Calculated properties

When a Ti–S defect pair (Ti_Hf–S_O) in monoclinic hafnium oxide in P21/c is calculated with DFT-r2SCAN, the metastable charge-state transition level (4+/3+) referenced to the VBM is 1.69 eV, the metastable charge-state transition level (3+/2+) referenced to the VBM is 0.38 eV, the metastable charge-state transition level (2+/+) referenced to the VBM is 1.71 eV and the metastable charge-state transition level (+/0) referenced to the VBM is 0.80 eV.
When a vacancy–Hf defect pair (v_Y–Hf_Y) in cubic yttrium oxide in Ia-3 is calculated with DFT-r2SCAN (remark: the host may rearrange around Hf_Y–v_Y(+1)), the metastable charge-state transition level (+/0) referenced to the VBM is 1.03 eV.
When a H–vacancy defect pair (H_i–v_F) in alpha-calcium fluoride is calculated with DFT-r2SCAN (remark: the atom fills the vacancy), the metastable charge-state transition level (+/0) referenced to the VBM is 2.48 eV.
When La on Zr's site next to Mg on Zr's site in monoclinic ZrO2 in P21/c is calculated with DFT-HSE06, the metastable charge-state transition level (2-/3-) referenced to the VBM is 1.70 eV and the metastable charge-state transition level (2-/3-) under the CBM is 3.51 eV.
We ran DFT-r2SCAN on a H–vacancy defect pair (H_i–v_Si) in tetragonal hafnium silicate in I41/amd and found that its metastable charge-state transition level (-/2-) referenced to the VBM is 1.43 eV and its metastable charge-state transition level (2-/3-) referenced to the VBM is 1.82 eV.